Simulation summary

MoN (space group P6_3/mmc) was studied in SevenNet-l3i5 (machine-learned potential), where its volume of the unit cell equals 81.72 Å³ and its number of atoms in the cell equals 8. Ca7PbTi8O24 (space group I-4m2) was studied in DFT-HSE06, where its unit cell volume equals 899.2 Å³ and its number of atoms in the cell equals 80. Within PET-OMAD-S (machine-learned potential), Ti4InSnC2 (space group P-6m2) is found to have a unit cell volume of 116.8 Å³ and a number of formula units Z of 1. Within DFT-r2SCAN, LaNbSn (space group P4/nmm) is found to have a unit cell volume of 160.6 Å³ and a number of formula units Z of 2. Within DFT-r2SCAN, ordered Cd0.25Hg0.25Zn0.5S (space group Cm) is found to have a conventional cell volume of 359.5 Å³ and a number of atoms in the cell of 16. SrB6 (space group Pm-3m) was studied in RPBE, where its cell volume equals 75.60 Å³ and its number of formula units Z equals 1. CsPt2Ga (space group R-3m) was studied in DFT-PBE, where its unit-cell volume (hexagonal axes, 12 atoms) equals 346.6 Å³. Zn3V2O8 (space group R-3m) was studied in DFT (LDA), where its cell volume (hexagonal axes) equals 414.9 Å³ and its number of atoms in the cell equals 39. Within PBE+U, Li8TiO6 (space group R-3) is found to have a unit cell volume (hexagonal axes, Z = 3) of 390.6 Å³. Within DFT-r2SCAN, CaMgCu4 (space group F-43m) is found to have a conventional cell volume (Z = 4) of 371.0 Å³ and a volume per atom of 15.46 Å³. Within PET-OMat-S (machine-learned potential), hcp Sc (space group P63/mmc) is found to have a unit-cell volume (2 atoms) of 49.34 Å³. Within DFT-HSE06, In2Ga4AsP3BiSb (space group C2) is found to have a volume of the unit cell (Z = 2) of 614.4 Å³.